Crystal; Space group; Case; Theory; Remark; Result
Sr(AsF₆)F; P1̄; p-type carriers; r2SCAN with spin–orbit coupling; -; "maximum PF/τ at 300 K 11 ×10¹⁰ W/(m K² s); maximum PF/τ at 600 K 11 ×10¹⁰ W/(m K² s); maximum PF/τ at 900 K 12 ×10¹⁰ W/(m K² s)"
Ca2AuN; Cmcm; electrons; HSE06 with spin–orbit coupling; -; "maximum PF/τ at 300 K 18 ×10¹⁰ W/(m K² s); maximum PF/τ at 600 K 38 ×10¹⁰ W/(m K² s); maximum PF/τ at 900 K 45 ×10¹⁰ W/(m K² s)"
Cu2MgSiSe2S2; C2; electrons; HSE06 with spin–orbit coupling; -; "maximum PF/τ at 300 K with a Seebeck coefficient of at least 100 μV/K in magnitude 1.9 ×10¹⁰ W/(m K² s); maximum PF/τ at 600 K with a Seebeck coefficient of at least 100 μV/K in magnitude 5.1 ×10¹⁰ W/(m K² s)"
MgHg₃Te₄; P4̄3m; negative charge carriers (e⁻); r2SCAN with spin–orbit coupling; The undoped crystal's own electrons and holes change the coefficient by 10 μV/K or more up to 10¹⁸ per cm³ at 600 K and up to 10¹⁸ at 900 K, and the second set's often at heavier doping and lower temperature too. Those values hang on the gap, and on giving electrons and holes the same relaxation time. r2SCAN usually makes a gap too narrow. HSE06 gives these bands a gap of 0.48 eV; "maximum PF/τ at 300 K 0.56 ×10¹⁰ W/(m K² s); maximum PF/τ at 600 K 1.9 ×10¹⁰ W/(m K² s); maximum PF/τ at 900 K 4.7 ×10¹⁰ W/(m K² s)"
VOF₃; P2₁/c; negative charge carriers (e⁻); HSE06 with spin–orbit coupling; The electrons are so heavy that they may hop rather than move in bands, which the calculation assumes; "maximum PF/τ at 300 K 3.6 ×10¹⁰ W/(m K² s); maximum PF/τ at 600 K 2.5 ×10¹⁰ W/(m K² s); maximum PF/τ at 900 K 2.1 ×10¹⁰ W/(m K² s)"
SrCaZnSbAs; Cmc2₁; negative charge carriers (e⁻); HSE06 with spin–orbit coupling; -; maximum PF/τ at 900 K with a Seebeck coefficient of at least 100 μV/K in magnitude 20 ×10¹⁰ W/(m K² s)
CdZnO₂; P4̄m2; negative charge carriers (e⁻); HSE06 with spin–orbit coupling; -; "maximum PF/τ at 300 K 1.8 ×10¹⁰ W/(m K² s); maximum PF/τ at 600 K 4.9 ×10¹⁰ W/(m K² s); maximum PF/τ at 900 K 8.9 ×10¹⁰ W/(m K² s)"
LaZr₂F₁₁; Ibam; negative charge carriers (e⁻); r2SCAN with spin–orbit coupling; -; "maximum PF/τ at 300 K 11 ×10¹⁰ W/(m K² s); maximum PF/τ at 600 K 16 ×10¹⁰ W/(m K² s); maximum PF/τ at 900 K 16 ×10¹⁰ W/(m K² s)"